First-principles data

CsFe₂I₈Li (No. 147) by r²SCAN+U+rVV10 => electron DOS effective mass 11 mₑ, effective density of states in the conduction band at 300 K 8.9e+20 cm⁻³, energy separation to the next conduction band of the same spin 0.00 eV, mh* 3.2 mₑ, valence band DOS mass 3.9 mₑ, valence band effective density of states Nv at 300 K 1.9e+20 cm⁻³
B₂BaMnO₆ (No. 148) by r²SCAN+U => electron DOS effective mass 8.5 mₑ, effective density of states in the conduction band at 300 K 6.2e+20 cm⁻³, energy separation to the next conduction band of the same spin 0.34 eV, mh* 4.6 mₑ, valence band DOS mass 5.5 mₑ, valence band effective density of states Nv at 300 K 3.2e+20 cm⁻³
HfN₄Zr₂ (No. 63) by DFT-r2SCAN => electron DOS effective mass 0.64 mₑ, effective density of states in the conduction band at 300 K 1.3e+19 cm⁻³, spacing of the two lowest CBs 0.57 eV, mh* 0.85 mₑ, valence band DOS mass 1.1 mₑ, valence band effective density of states Nv at 300 K 2.8e+19 cm⁻³
C₁₃H₁₁BrO₅ (No. 2) by r²SCAN+rVV10 => electron DOS effective mass 3.9 mₑ, effective density of states in the conduction band at 300 K 2e+20 cm⁻³, spacing of the two lowest CBs 0.08 eV, mh* 16 mₑ, valence band DOS mass 14 mₑ, valence band effective density of states Nv at 300 K 1.2e+21 cm⁻³